Compound & Space group & Method & Volume of the conventional unit cell (8 atoms) [Å³] \\
\hline
Ag$_{7}$Cu & Pmmm, orthorhombic & GFN1-xTB (tight binding) & 146.8 \\